Simulation summary

With r²SCAN, we obtain for Zr3Nb2Sn2Ge (space group Ima2) a cell volume V of 644.5 Å³ and a number of formula units Z of 4.

With PET-OMat-S (machine-learned potential), we obtain for Ni4PtPdB2 (space group Amm2) a cell volume (16 atoms) of 169.6 Å³.

Calculations on Ge3Si2C3 (space group Fmm2) with MACE-MPA-0 (machine-learned potential) yield a unit cell volume of 442.3 Å³ and a number of atoms in the cell of 32.

With vdW-DF3-opt1, we obtain for ordered Ta0.25Nb0.75VAl (space group Pmm2) a cell volume (12 atoms) of 184.0 Å³ and a volume per atom of 15.34 Å³.